Simulation summary

| Crystal | Symmetry | Method | Remark | Result |
|---|---|---|---|---|
| trigonal strontium magnesium telluride SrMgTe2 | P3m1, #156 | r2SCAN+rVV10 | - | cell volume (4 atoms) 144.1 Å³ |
| monoclinic intermetallic Ba3In2Bi4 | C2/m, #12 | MACE-MPA-0 (machine-learned potential) | - | volume of the conventional unit cell (18 atoms) 702.0 Å³ |
| orthorhombic cobalt nickel copper hydride Co2Ni6Cu2H5 | Cmmm, #65 | r2SCAN | - | volume of the unit cell (Z = 4) 492.0 Å³; volume per atom 8.200 Å³ |
| orthorhombic intermetallic HfPtZn | Cmcm, #63 | r2SCAN | - | cell volume (Z = 4) 204.5 Å³ |
| orthorhombic Si2CO6 | C222, #21 | LDA | - | conventional cell volume (18 atoms) 203.0 Å³; volume per atom 11.28 Å³ |
| tetragonal manganese cobalt tin antimonide Mn2Co4SnSb | P4/mmm, #123 | PBE | - | conventional cell volume (8 atoms) 108.0 Å³; volume per atom 13.50 Å³ |
| hexagonal intermetallic La3RhAl3Sn2 | P-62m, #189 | SevenNet-0 (machine-learned potential) | - | unit cell volume 222.2 Å³; number of atoms in the cell 9 |
| CsBrF2 | R-3m | MS0 | - | conventional cell volume (hexagonal axes) 293.3 Å³; number of formula units Z 3 |
| tetragonal thallium manganese tin telluride Tl2MnSnTe4 | I-42m, #121 | MACE-MPA-0 (machine-learned potential) | - | unit-cell volume 549.0 Å³; number of atoms in the cell 16 |
| monoclinic Si3CO8 | C2, #5 | SevenNet-0 (machine-learned potential) | - | cell volume (Z = 2) 349.1 Å³; volume per atom 14.55 Å³ |
| CsSbN2 | Fd-3m | HSE06 | doubtful: two programs disagree under PBEsol | conventional cell volume (Z = 8) 697.6 Å³; volume per atom 21.80 Å³ |
| orthorhombic MgFr2SeS | Ima2, #46 | HSE06 | - | cell volume 745.7 Å³; number of atoms in the cell 20 |